{"compound": "HfSiO₄(101) on bcc W(110)", "method": "r2SCAN+rVV10", "remark": "this method missed its lab check", "bulk static εzz of the film material (z along the film normal)": 11.4, "optical dielectric constant of the film's bulk crystal along the film normal": 3.77}